compound, symmetry, case, method, adsorption energy of whole N2 in r2SCAN [eV]
Ti5C4N, R-3m, (10-110) surface, DFT-r2SCAN, -0.27
WC-type ZrTe, -, (112̄0) surface, DFT-r2SCAN, -1.25